Computed values

Formula, Space group, Method, Shear modulus of elasticity [GPa], Modulus of elasticity in tension [GPa]
molybdenum(III) oxide (Mo2O3), "Pbcn, no. 60", r²SCAN, 133, 344